Calculated properties

formula; space group; system; functional; remark; result
orthorhombic Ca4N2S; Cmcm; at a temperature of 300 K; r2SCAN meta-GGA; -; "third- to second-order force ratio F3/F2 in percent at classical thermal displacements 16; percentage of the inverse lifetime of heat-carrying phonons due to four-phonon collisions 10; coherences' conductivity κC as a percentage of total lattice thermal conductivity 10"
monoclinic Pd4Ca4Si3; C2/c; -; DFT (PBEsol); -; room-temperature resistivity 57 μΩ cm
rhombohedral BiSn3LiTe5; R3m; (11-20) slab, 8.8 Å thick film; HSE06 hybrid DFT; -; surface electron affinity (EA) 3.7 eV
trigonal CuAuLaCa; P3m1; -; vdW-DF-C09; -; "density of states N(E) averaged over approximately EF ± 0.2 eV 0.921 states/eV per atom; Fermi velocity averaged over the Fermi surface 2.761 10⁵ m/s"
pyrochlore calcium pyroniobate; -; vacant oxygen site, 8a site, fractional coordinates 0.12, 0.12, 0.12, growth limit where the defect forms most readily; r2SCAN with HSE06 band edges; "further charges may be stable; The perfect crystal gains by a distortion that a defect or a carrier set off in another calculation, so it is probably unstable at 0 K, and these numbers are for the undistorted form"; defect formation energy of the +2 charge state for EF at the valence band edge -3.40 eV
monoclinic Pt8Ru2Ni; C2/m; -; r2SCAN meta-GGA; -; "Ni 3d electron count per atom (filled states) 8.7; nickel 3d band centre (filled states only, Fermi level at zero) -2.15 eV; Ru 4d electron count per atom (filled states) 7.2; ruthenium 4d band centre (filled states only, Fermi level at zero) -3.04 eV; Pt 5d electron count per atom (filled states) 8.9; platinum 5d band centre (filled states only, Fermi level at zero) -3.72 eV"
Cu2HgSnTe3Se; Cm; at 300 K; r2SCAN+rVV10; -; "phonon frequency below which 50% of the heat is carried 21 cm-1; phonon frequency below which 90% of the heat is carried 73 cm-1"
monoclinic protactinium tetraiodide; C2/c; -; r2SCAN+rVV10; -; minimum Pa–I interatomic distance 2.90 Å